Calculated properties

r²SCAN+rVV10 gives K$_4$PtAs$_2$ (R$\bar{3}$m) a volume of 35 Å³ per atom.